First-principles data

- barium magnesium osmium hydride (BaMg2OsH8) in #131, (001) facet, outermost layer half a plane of BaH2, subsurface H: r²SCAN outer atoms move out from slab middle (Ba) -0.27 Å, outer atoms move out from slab middle (H) 0.01 Å
- molybdenum cobalt phosphide (MoCoP) in #62, (001) facet, outermost layer Mo, subsurface P: r²SCAN outer atoms move out from slab middle (Mo) -0.17 Å
- tin molybdenum selenide (SnMo6Se8) in #148, (10-11) facet, outermost layer half a plane of Sn, subsurface Se: r²SCAN outer atoms move out from slab middle (Sn) -0.50 Å
- Hf2(CN2)N2 in #164, (01-11) facet, outermost layer N, subsurface N and Hf2C: r²SCAN outer atoms move out from slab middle (N) 0.03 Å
- sodium vanadium fluoride (Na3VF6) in #14, (001) facet, outermost layer Na, subsurface F: r2SCAN+U outer atoms move out from slab middle (Na) -0.31 Å
- 10H-ZnS, (21-30) facet, outermost layer ZnS (out of Zn3S3), subsurface half a plane of Zn4S4, Zn2S2 (out of Zn3S3) and Zn3S3: r²SCAN outer atoms move out from slab middle (Zn) -0.51 Å, outer atoms move out from slab middle (S) 0.09 Å
- Cu2C3S3 in #2, (100) facet, outermost layer half a plane of Cu, subsurface S: r²SCAN outer atoms move out from slab middle (Cu) -1.32 Å
- Sb6O7(SO4)2 in Ccc2, (010) surface, ending in O over Sb: r²SCAN outer atoms move out from slab middle (O) 0.17 Å
- SmBS3 in Pna21, (010) surface, ending in S over S: r²SCAN outer atoms move out from slab middle (S) 0.02 Å
- intermetallic Ca6Cu2Sn7 in #12, (100) facet, outermost layer Ca, subsurface Sn: r²SCAN outer atoms move out from slab middle (Ca) -0.41 Å
- Ni4Ge3Si in P21/m, (001) surface, ending in Ge over Ni, Ni and Si: r²SCAN outer atoms move out from slab middle (Ge) -0.08 Å
- PtGaCrO6 in P42nm, (100) surface, ending in 3 O over PtGaCr: r²SCAN outer atoms move out from slab middle (O) 0.10 Å
- calcium tin oxide (CaSn2O5) in #2, (110) facet, outermost layer O, subsurface 2 O: r²SCAN outer atoms move out from slab middle (O) 0.04 Å
- intermetallic NiPt5 in #123, (100) facet, outermost layer half a plane of NiPt2, subsurface 3 Pt: r²SCAN outer atoms move out from slab middle (Ni) -0.14 Å, outer atoms move out from slab middle (Pt) -0.40 Å
- LaPdAs2 in Cmcm, (110) surface, ending in La over As: r²SCAN outer atoms move out from slab middle (La) -0.34 Å
- ZrMoSi in Pnma, (100) surface, ending in Si over Mo: r²SCAN outer atoms move out from slab middle (Si) -0.07 Å